| compound | space group | theory | result |
|---|---|---|---|
| BaZnBe2(BO3)2F2 | P-3 | r2SCAN | C11 322 GPa; C12 102 GPa; C13 49.8 GPa; C33 103 GPa; C44 42.8 GPa; C14 -11.1 GPa |
| CaYSi2 | Amm2 | r2SCAN | C44 50.8 GPa; C55 43.0 GPa; C66 72.5 GPa |
| strontium lanthanum aluminum nitride (SrLa2AlN) | P4/mmm | r2SCAN+rVV10 | C11 122 GPa; C12 44.6 GPa; C13 28.6 GPa; C33 109 GPa; C44 38.1 GPa; C66 44.8 GPa |
| Ca2Pd3Al intermetallic | R-3m | r2SCAN | C11 160 GPa; C12 54.0 GPa; C13 60.6 GPa; C33 170 GPa; C44 23.3 GPa; C14 6.2 GPa |
| sodium tin nitride (NaSnN) | P63mc | r2SCAN+rVV10 and r2SCAN | C11 172 GPa; C12 41.3 GPa; C13 16.4 GPa; C33 96.6 GPa; C44 18.8 GPa |
| Mg3AgZn8 intermetallic | P3m1 | r2SCAN | C11 158 GPa; C12 50.6 GPa; C13 39.6 GPa; C33 154 GPa; C44 32.5 GPa; C14 -4.9 GPa |
| In2Te5(II) | C2/c | r2SCAN+rVV10 | C11 32.2 GPa; C12 14.0 GPa; C13 9.4 GPa; C22 48.2 GPa; C23 11.3 GPa; C33 27.5 GPa |
| Y2Cu6Zn | P-3m1 | r2SCAN | C11 136 GPa; C12 72.0 GPa; C13 92.9 GPa; C33 142 GPa; C44 37.4 GPa; C14 21.4 GPa |
| NdFe4Sb12 skutterudite | - | r2SCAN | C11 183 GPa; C12 23.2 GPa; C44 49.6 GPa |
| Ca2NiRhSn4 intermetallic | Amm2 | r2SCAN | C44 34.2 GPa; C55 34.8 GPa; C66 63.4 GPa |
| RbClO2 | Cmcm | r2SCAN | C11 40.4 GPa; C12 18.7 GPa; C13 19.9 GPa; C22 28.1 GPa; C23 7.3 GPa; C33 34.9 GPa |
| C12H14N2O | P21 | r2SCAN+rVV10 | C11 23.3 GPa; C12 9.5 GPa; C13 7.9 GPa; C22 16.3 GPa; C23 8.7 GPa; C33 18.6 GPa |
| Cd(XeF2)(BF4)2 | P21/c | r2SCAN+rVV10 | C44 18.0 GPa; C55 12.2 GPa; C66 15.5 GPa; C15 2.5 GPa; C25 -2.7 GPa; C35 -6.3 GPa |
| rubidium sodium neptunium fluoride (Rb2NaNpF6) | P-1 | r2SCAN | C24 -0.4 GPa; C25 -1.1 GPa; C26 0.7 GPa; C34 -5.2 GPa; C35 -1.6 GPa; C36 0.4 GPa |
| rubidium calcium bromide (RbCaBr3) | Pnma | r2SCAN+rVV10 | C44 9.0 GPa; C55 13.7 GPa; C66 11.5 GPa |
| magnesium tin oxide (Mg2Sn9O13) | C2/m | r2SCAN | C11 96.0 GPa; C12 17.2 GPa; C13 34.4 GPa; C22 209 GPa; C23 29.2 GPa; C33 108 GPa |